DFT results

Q: What does DFT (PBEsol) give for Ba2MgF6 [I4/mmm]?
A: The cell volume (Z = 2) is 263.0 Å³.

Q: What does r²SCAN+rVV10 give for hexagonal PbO2 [P6_3mc]?
A: The cell volume is 168.1 Å³, the number of atoms in the cell is 12 and the volume per atom is 14.01 Å³.

Task: estimate the GFN1-xTB (tight binding) result for rhombohedral Ti2Si5C7 [R3m].
Answer: cell volume (hexagonal axes, 42 atoms) 474.4 Å³ and volume per atom 11.29 Å³

Q: What does PET-MAD-S 1.6 (machine-learned potential) give for tetragonal ZrV2WN2 [P4mm]?
A: The cell volume is 71.29 Å³ and the number of formula units Z is 1.

Task: estimate the GFN1-xTB (tight binding) result for Pb4CdTe5 [I4/m].
Answer: cell volume (20 atoms) 600.2 Å³

Task: estimate the r²SCAN+rVV10 result for rhombohedral Li4CdP2 [R-3m].
Answer: cell volume (hexagonal axes) 396.5 Å³, number of formula units Z 3 and volume per atom 18.88 Å³

Q: What does r2SCAN meta-GGA give for hexagonal MnPtGa [P6_3/mmc]?
A: The cell volume is 90.36 Å³ and the number of atoms in the cell is 6.

Task: estimate the DFT (PBE) result for trigonal RaTaCl7 [P312].
Answer: cell volume (Z = 1) 353.1 Å³ and volume per atom 39.23 Å³

Q: What does r²SCAN+rVV10 give for tetragonal AgInSiSe4 [I-4]?
A: The cell volume is 357.0 Å³, the number of atoms in the cell is 14 and the volume per atom is 25.50 Å³.

Task: estimate the rigid-ion Morse (force field) result for rhombohedral Co2Cr3FeO8 [R-3m] (remark: not the ground state).
Answer: cell volume (hexagonal axes) 439.9 Å³ and number of atoms in the cell 42

Task: estimate the PET-OMAD-S (machine-learned potential) result for hexagonal Ti2PtCuAl2 [P-6m2].
Answer: cell volume (Z = 1) 88.15 Å³

Task: estimate the DFT (PBE) result for β-Ga2O3.
Answer: cell volume (Z = 4) 219.4 Å³